Calculations on triclinic CuIn2Se3Br in P1, #1 with PBE yield a volume of the conventional unit cell (Z = 1) of 206.1 Å³. With r2SCAN, we obtain for tetragonal RbReO4 in I41/amd, #141 a volume of the conventional unit cell (Z = 4) of 517.0 Å³ and a volume per atom of 21.54 Å³. With r2SCAN+rVV10, we obtain for cubic MgHg3Se4 in P-43m, #215 a volume of the conventional unit cell (8 atoms) of 227.0 Å³. With r2SCAN, we obtain for monoclinic ZrWSi4 in P2, #3 a volume of the conventional unit cell (Z = 3) of 266.6 Å³. With PET-OMat-S (machine-learned potential), we obtain for rhombohedral GaP in R-3m, #166 a volume of the conventional unit cell (hexagonal axes) of 252.9 Å³ and a number of atoms in the cell of 12. Calculations on trigonal MgCd5Se6 in P3m1, #156 with PET-OMAD-S+D3(BJ) (machine-learned potential) yield a volume of the conventional unit cell (Z = 1) of 323.2 Å³ and a volume per atom of 26.93 Å³. Calculations on hexagonal Zr6CoIn2 in P-62m, #189 with PBEsol yield a volume of the conventional unit cell (Z = 1) of 186.8 Å³. With PBEsol, we obtain for rhombohedral TiNb2C2 in R-3m, #166 a volume of the conventional unit cell (hexagonal axes, Z = 3) of 183.8 Å³. Calculations on trigonal CdZnTe2 in P3m1, #156 with Stillinger-Weber (force field) yield a volume of the conventional unit cell (12 atoms) of 372.2 Å³ and a volume per atom of 31.02 Å³. Calculations on rhombohedral AuFeO2 in R-3m, #166 with PBEsol (remark: doubtful: it relaxed to a cell whose proportions differ from the given one's by over 8%) yield a volume of the conventional unit cell (hexagonal axes) of 130.3 Å³ and a number of atoms in the cell of 12. With r2SCAN, we obtain for TmPt5 in Cmmm a volume of the conventional unit cell (12 atoms) of 195.7 Å³. With r2SCAN, we obtain for YNi2Cu3 in P6/mmm a volume of the conventional unit cell of 83.28 Å³, a number of formula units Z of 1 and a volume per atom of 13.88 Å³. With PET-OMAD-S (machine-learned potential), we obtain for tetragonal GaBAs2 in P-4m2, #115 a volume of the conventional unit cell of 71.22 Å³ and a number of atoms in the cell of 4. Calculations on rhombohedral GdHfN2 in R-3m, #166 with r2SCAN yield a volume of the conventional unit cell (hexagonal axes) of 158.0 Å³ and a number of atoms in the cell of 12. With SevenNet-l3i5 (machine-learned potential), we obtain for tetragonal CeCu2SiGe in I4mm, #107 a volume of the conventional unit cell (10 atoms) of 169.2 Å³. With r2SCAN, we obtain for monoclinic La2CuPtO6 in C2/m, #12 a volume of the conventional unit cell (20 atoms) of 252.2 Å³.